DFT results

monoclinic HgInGaSe2S2 [C2] was studied in r2SCAN, where its modulus of rigidity equals 19 GPa and its E equals 49 GPa.